[PBE+D3(BJ)] Hg2GeO4 in Fddd, orthorhombic, 2D sheet, 2 layers: cleaving energy = 0.7 J m⁻²